Simulation summary

Calculations on rhombohedral SrIrCuZn (space group R3m) with MACE-MPA-0 (machine-learned potential) yield a volume of the conventional unit cell (hexagonal axes) of 261.3 Å³ and a number of formula units Z of 3.
With rev-vdW-DF2, we obtain for rhombohedral Mg4Pt2PdAg (space group R-3m) a volume of the conventional unit cell (hexagonal axes, 24 atoms) of 394.5 Å³.